Computed values

| Formula | Symmetry | Case | Theory | Remark | Result |
|---|---|---|---|---|---|
| RbBe2B2O4(BO3) | Pmn21, No. 31 | - | r2SCAN | - | average QTAIM charge of Rb 0.89 e; average QTAIM charge of Be 1.77 e; average QTAIM charge of B 2.43 e; average QTAIM charge of O -1.67 e |
| BaAu2PbTe4 | I222, No. 23 | - | SCAN | - | calculated band gap 0.0 eV |
| jeppeite (potassium hexatitanate) | - | - | r2SCAN | - | EFG tensor eigenvalue Vzz for K 2.21 ×10²¹ V/m²; EFG asymmetry (K) 0.34; magnitude of CQ(K) 3.22 MHz; frequency of the uppermost K NQR line 1.64 MHz |
| Ta3P4 | Immm, No. 71 | - | rev-vdW-DF2 | doubtful: it includes the strain energy of another functional's geometry | E_f -0.7 eV/atom |
| MgAlCrO4 | Imma, No. 74 | - | r2SCAN+U | - | max. atomic moment 2.44 μ_B; saturation magnetisation μ_0M_s 0.00 T; energy of the lowest non-ferromagnetic order relative to the ferromagnetic state -16 meV per magnetic atom |
| Ca5GaAl2 | I4/mcm, No. 140 | - | r2SCAN | - | saturation magnetisation μ_0M_s 0.007 T; spin polarisation at the Fermi level 8 % |
| La2PdPtGe2N2 | P-4m2, No. 115 | +1.6% uniaxial strain along [110], other dimensions held | PBEsol | - | calculated band gap 0.0 eV |
| Te2SO7 | Pmn21, No. 31 | interstitial O | HSE06 | The perfect crystal gains by a distortion that a defect or a carrier set off in another calculation, so it is probably unstable at 0 K, and these numbers are for the undistorted form | double donor level (+/2+) above Ev 0.70 eV; double donor level (+/2+) below Ec 3.75 eV; donor level (0/+) above Ev 1.12 eV; donor ionization energy (0/+) 3.33 eV; transition level (2−/0) above Ev 1.71 eV; transition level (2−/0) below Ec 2.74 eV |
| CaYB12 | P4/mmm, No. 123 | - | r2SCAN | - | DOS at EF 0.070 per eV per atom |
| KErMo2O8 | Pbcn, No. 60 | - | r2SCAN | - | bulk modulus B0 37 GPa |
| Ca2LaHfAs4 | P2/m, No. 10 | - | r2SCAN+rVV10 | - | bulk modulus B0 67 GPa |
| Ca2LaNbO6 | C2/m, No. 12 | - | r2SCAN+D3(BJ)-ATM | - | lowest zone-centre optic mode frequency (negative when imaginary) -62.50 cm^-1; direction-averaged optical dielectric constant 4.329; polarization-averaged long-wavelength refractive index 2.081 |